Simulation summary

| Compound | Space group | Theory | Result |
|---|---|---|---|
| CuScF5 | C2/c | r2SCAN | K/μ 2.48; longitudinal sound velocity 6.15 km s⁻¹; transverse acoustic velocity 3.15 km s⁻¹; Debye velocity 3.53 km s⁻¹; Debye temperature (Θ_D) 449 K; amorphous limit of the lattice thermal conductivity 1.3 W/mK |
| Ca3Pt2Zn2P4 | P-3m1 | r2SCAN | ΔH_f -1.07 eV per atom |